{"formula": "FrGeAt3", "sg": "R3m", "xc": "r2SCAN", "r²SCAN energy gap without spin-orbit interaction [eV]": 0.69}